Compound  Space group  System  Functional  Paramagnet's gap by DMFT [eV]  Paramagnet's largest lasting local moment along one axis by DMFT [μB]  Largest instantaneous local moment along one axis by DMFT [μB]
Li4CrO2F3  P2_1/m, No. 11  double counting: following, kelvin: 600  PBEsol+DMFT at 600 K, paramagnetic  2.4  2.9  3.03